DFT results

We ran r²SCAN on Ta4NiSi (space group #124) and found that its rms Fermi velocity is 2.32 10⁵ m/s. When red copper oxide (space group #224) (under 8 GPa pressure) is calculated with GGA-PBEsol, the min. optical phonon freq. at Γ (imag. as negative) is 55.35 1/cm. We ran r2SCAN+U on KLiO (space group #129) and found that its D_calc is 1.94 g/cm^3 and its formation energy with respect to competing phases is 148 meV/atom. We ran HSE on HfTeSe (space group #12) and found that its calculated electronic band gap is 0.3 eV. When La2MgO4 (space group #64) is calculated with DD-r2SCANH with spin-orbit coupling, the bandgap difference (lowest direct − fundamental, DD-r2SCANH) is 0.00 eV. When ordered Zr0.25Ti0.75N (space group #221) is calculated with r²SCAN, the average DOS within approximately ±0.2 eV of the Fermi level is 0.421 states/eV per atom. We ran r²SCAN on CsAgFeF6 (space group #15) and found that its formation energy from the elements is -2.3 eV per atom. We ran MS2 on θ-tantalum(III) nitride (space group #187) (under 12 GPa pressure) and found that its average DOS within approximately ±0.2 eV of the Fermi level is 0.028 states/eV per atom. We ran r2SCAN+rVV10 on AcAlI (space group #164) (remark: the magnetic order is undecided) and found that its largest atom-resolved magnetic moment is 0.05 μB, its saturation magnetic polarisation J_s is 0.02 T, its magnitude of the spin polarization at the Fermi level is 40 % and its energy gain of the FM state over the most stable alternative spin configuration is 4 meV per magnetic atom. We ran r²SCAN on Cu2PdWSe4 (space group #111) and found that its magnetic moment per atom is 0.0 μB per atom. We ran isotropic Eliashberg theory in PBEsol on RaAgO2 (space group #123) and found that its isotropic Eliashberg T_c is 0.0 K. We ran r2SCAN+rVV10 on La2LuO4I (space group #123) and found that its formation energy from the elements is -3.4 eV per atom. We ran r²SCAN on Sr2Co2O5 (space group #9) and found that its calculated electronic band gap is 0.6 eV. We ran r2SCAN+rVV10 on BaMg4Cd4 (space group #139) and found that its magnetic moment per atom is 0.0 μB per atom. We ran GGA-PBEsol on PdAg4Zn4In (space group #99) and found that its average linear CTE at 300 K from full quasi-harmonic PBEsol calculations is 27.8 ppm/°C and its fraction of the positive thermal expansion canceled by negative-Grüneisen modes at 300 K (PBEsol) is 0.0 %. When TiVP (space group #62) is calculated with r²SCAN, the modulus of rigidity (G) is 126 GPa and the E-modulus is 311 GPa. When Na2TaNbO6 (space group #146) (under 4 GPa pressure) is calculated with revPBE, the electron band mass is 0.72 mₑ. When ScAlNAs (space group #156) is calculated with MACE-MPA-0 (machine-learned potential), the shear modulus (VRH average) is 17.75 GPa, the Young's modulus (Voigt–Reuss–Hill average) is 49.76 GPa, the c11 is 135.1 GPa, the c12 is 91.95 GPa, the c13 is 62.61 GPa and the c33 is 89.82 GPa. We ran r²SCAN on YBe2Ge2 (space group #139) and found that its D_calc is 5.32 g/cm^3, its cohesive energy E_c is 4.23 eV per atom and its electronic DOS g(E_F) is 0.308 per eV per atom. We ran HSE06@PBE on AlB2N2P (space group #119) (-1.2% isotropic strain within the (001) plane) and found that its calculated E_g (direct) is 2.122 eV. When NbB3 (space group #166) is calculated with a learned potential, on a structure that the potential relaxed and DFT didn't, the volume after relaxation with a machine-learning interatomic potential instead of DFT is 8.82 Å³/atom, the MLFF formation energy E_form of the MLFF-optimised structure without DFT re-optimisation is -0.440 eV per atom and the MLIP energy above competing phases (MLIP-relaxed structure, no DFT relaxation) is 134 meV/atom. We ran GGA-PBEsol on B2AsSb (space group #115) (-2.25% isotropic strain within the (001) plane) and found that its length of lattice vector a is 3.455 Å, its lattice constant c is 5.086 Å, its D_calc is 5.969 g/cm^3, its nearest-neighbor distance averaged over all atoms is 2.116 Å, its shortest Sb–X distance (X in the first shell) is 2.210 Å and its largest Sb–ligand distance in the first coordination shell is 2.210 Å. We ran r2SCAN+rVV10 on KMnP (space group #129) and found that its DOS effective mass of electrons m_de is 3.71 mₑ, its electron effective mass in the lightest direction is 1.44 mₑ, its effective electron mass m_n* in the direction of largest mass is 1.60 mₑ, its splitting between the lowest and next conduction bands at the conduction band minimum is 0.00 eV, its DOS effective mass m_d* for holes is 2.84 mₑ and its hole effective mass in the lightest direction is 0.51 mₑ. We ran HSE on Na2SbBr5 (space group #5) and found that its calculated direct band gap is 2.03 eV.